Simulation summary

NaAgMnBr4 [Imma, orthorhombic] | r²SCAN+U+rVV10 | average volume per atom: 27.7 Å^3/atom
Ba2InSbSe5 [Cmc21], In vacancy, in the growth that favours it most | r²SCAN+rVV10 with HSE06 band edges (remark: further charges may be stable; By its imaginary polar vibration the perfect crystal would distort at 0 K, and these numbers are for the undistorted form) | defect formation energy E^f for a mid-gap Fermi level: 0.55 eV